At the r2SCAN level, CaIr4B4 (space group P42/nmc) shows a calculated SOC-corrected band gap of 0.00 eV.